Computed values

CaPtCu4 in P-6m2 by DFT-LDA (remark: doubtful: it includes the strain energy of another functional's geometry) -> enthalpy of formation -0.28 eV atom⁻¹
3C-SiC in F-43m, interstitial Ru by r2SCAN with HSE06 band edges (remark: further charges may be stable) -> (+2/+1) thermodynamic transition level above the valence band edge 1.99 eV, (+2/+1) thermodynamic transition level below the conduction band edge 0.24 eV
Ga₂BiS₄ in P4/nnc, As_{S} center, optimal growth conditions for forming the defect by r2SCAN with HSE06 band edges -> defect formation energy at the valence band maximum (q = +1) 0.71 eV, defect formation energy at the valence band maximum (q = 0) 1.35 eV, defect formation energy at the valence band maximum (q = -1) 2.30 eV
Sc4GaCSb in Cmcm by DFT (r2SCAN) -> Sc 3d orbital occupancy per atom 1.8, occupied Sc 3d band centre relative to E_F -2.34 eV, Ga 4s orbital occupancy per atom 1.3, occupied Ga 4s band centre relative to E_F -6.20 eV, Ga 4p orbital occupancy per atom 2.9, occupied Ga 4p band centre relative to E_F -1.44 eV
YMg16Al12 in I-43m by DFT (r2SCAN) -> Y 4d orbital occupancy per atom 2.5, occupied Y 4d band centre relative to E_F -2.48 eV, Al 3p orbital occupancy per atom 3.0, occupied Al 3p band centre relative to E_F -3.22 eV
rock-salt caesium hydride by rVV10 -> elastic stiffness coefficient c33 30.0 GPa, elastic stiffness coefficient c44 5.0 GPa, elastic stiffness coefficient c66 5.0 GPa
MnTi in Pm3̄m by revTPSS -> enthalpy of formation -0.26 eV atom⁻¹
IrSiTe in Pbca by r2SCAN+rVV10 -> mass per unit volume 10.13 g/cm^3, cohesive energy of the solid 5.53 eV atom⁻¹
Li3BN2 in P21/c, Ce on Li's site, site 4e at 0.25 0.52 0.5 by hybrid DFT (HSE06) -> (+2/+1) thermodynamic transition level above the valence band edge 3.34 eV, (+2/+1) thermodynamic transition level below the conduction band edge 1.36 eV, (+1/0) thermodynamic transition level above the valence band edge 3.36 eV, (+1/0) thermodynamic transition level below the conduction band edge 1.34 eV, (0/−2) thermodynamic transition level above the valence band edge 3.95 eV, (0/−2) thermodynamic transition level below the conduction band edge 0.75 eV
Ga₄Pd₃Sr₂Si in P4̄m2 by DFT (r2SCAN) -> ρλ figure of merit along the worst transport axis 55.3 ×10⁻¹⁶ Ω m²
Sn₂Ca₆NH in Fm3̄m, temperature: 600, carriers: holes, doping: 19 by DFT (r2SCAN) -> hole mobility μ_h at 600 K along the second-highest-mobility axis (AMSET) 34 cm² V⁻¹ s⁻¹, ratio of POP to total scattering rate for holes in the pristine crystal at T = 600 K 95 %, hole POP scattering rate at 600 K (undoped crystal) 103.8 per ps, AMSET-calculated mobility at 600 K for a hole concentration of 10¹⁹ cm⁻³ 30 cm² V⁻¹ s⁻¹, electrical conductivity σ computed with AMSET for 10¹⁹ cm⁻³ hole doping at 600 K 48 S/cm, maximum p-type power factor along the best axis at 600 K from AMSET 22.1 μW/(cm K²)
Al₂Zn₂LiAsS₄ in C2, P_{S} center by r2SCAN, against HSE06's band edges -> acceptor energy level E_A measured from the top of the valence band 1.34 eV, distance of the deepest charge transition level from the closer band edge 1.34 eV, acceptor PL peak energy 1.80 eV, defect capture barrier E_b (classical) 1.70 eV
Co₂Mn₃SnP₆O₂₄ in P1 by r2SCAN+U -> Co 3d orbital occupancy per atom 7.1, barycentre of the filled part of the Co 3d band referenced to the valence band edge E_v -3.50 eV, Mn 3d orbital occupancy per atom 4.8, barycentre of the filled part of the Mn 3d band referenced to the valence band edge E_v -4.41 eV, Sn 5s orbital occupancy per atom 0.6, barycentre of the filled part of the Sn 5s band referenced to the valence band edge E_v -9.59 eV
TiHfGe₂O₈ in I4̄, 4 GPa by PET-OMat-S (machine-learned potential) -> average volume per atom 10.0 Å³/atom
V₅BiO₁₀ in P1 by r2SCAN+U shifted to the HSE06 gap -> long-wavelength refractive index 3.23, electronic part of the relative permittivity (ε_el) 10.4, real refractive index (589 nm) 2.69, birefringence in the long-wavelength limit 0.255, Δn(589 nm) 0.790, E_onset (direct absorption, α = 1/μm) 0.95 eV
InZn₂Pd in Cmcm by DFT (r2SCAN) -> CIE L* 85, CIELAB red-green coordinate a* -2, b* 2, C* 3
Zn₄MgTe₄S in I4̄ by DFT (r2SCAN) -> lowest optical-branch frequency at the BZ center (negative for an imaginary mode) 64.78 cm^-1
PtP2S6 in C2 by r2SCAN+rVV10 -> phonon free energy at 50 K 52 meV/atom, phonon free energy at 100 K 50 meV/atom, phonon free energy at 200 K 37 meV/atom, phonon free energy at 298 K 16 meV/atom, phonon free energy at 600 K -88 meV/atom, phonon free energy at 1000 K -283 meV/atom
SrBa₂B₆O₁₂ in R3̄c, at a temperature of 300 K by DFT (r2SCAN) -> 50% quantile of the κ_L-weighted phonon frequency distribution 46 cm^-1, 90% quantile of the κ_L-weighted phonon frequency distribution 91 cm^-1
ScBaKCl₆ in P3̄1c by r2SCAN+rVV10 -> E_above_hull 57 meV/atom, cohesive energy of the solid 4.29 eV atom⁻¹, mass per unit volume 2.59 g/cm^3
Ba3Sn2O7 in I4/mmm, at 300 K by DFT (r2SCAN) -> a-axis lattice thermal conductivity of a single 100 nm grain 4.4 W/m·K, intragranular κ_lat along the b axis (grain size 100 nm) 4.4 W/m·K, intragrain lattice thermal conductivity along c for a grain size of 100 nm 1.8 W/m·K
Cu₃Sc in R3̄m by DFT (r2SCAN) -> 3d-projected local density of states at the Fermi level per eV per scandium atom 1.22, 3d-projected local density of states at the Fermi level per eV per copper atom 0.15
RhFe₂Ti in F4̄3m by DFT (r2SCAN) -> average volume per atom 13.2 Å³/atom
PdTe₅ in P2/m, shear strain of +5.4% between the [100] and [010] directions by PET-OMAD-S (machine-learned potential) -> lowest optical-branch frequency at the BZ center (negative for an imaginary mode) 58.23 cm^-1
AlRh₂Y₂ in Immm by DFT (r2SCAN) -> bulk modulus B_0 112 GPa
In₈PdNi₃ in Pm3̄m by hybrid DFT (HSE06) -> lowest optical-branch frequency at the BZ center (negative for an imaginary mode) 73.74 cm^-1
Nb3MnFe8 in R3m by DFT (r2SCAN) -> shear modulus 97.9 GPa, modulus of elasticity in tension 247 GPa, Poisson ratio 0.26, mass per unit volume 8.06 g/cm^3, bulk modulus (K) 171 GPa, A^U 0.09
Ga₄Rh₂Ru in I4/mmm by DFT (r2SCAN) -> average Bader charge of Ru -0.68 e, average Bader charge of Rh -0.76 e, average Bader charge of Ga 0.55 e
Na5RhO4 in C2/m by DFT (r2SCAN) -> average electron effective mass 24.00 m_e
MnFePtCo in Imm2, -3.6% uniaxial strain along [100] by hybrid DFT (HSE06) (remark: doubtful: it relaxed to a cell whose proportions differ from the given one's by over 8%) -> theoretical E_gap 0.00 eV
CrMoO3 in R-3 by DFT (r2SCAN) -> antiferromagnetic transition temperature 819 K, T_MF 1760 K, Weiss temperature θ_W -802 K, magnon energy bandwidth 447 meV
BaZrF6 in P21/c by DFT (r2SCAN) -> average Bader charge of Ba 1.78 e, average Bader charge of Zr 2.87 e, average Bader charge of F -0.77 e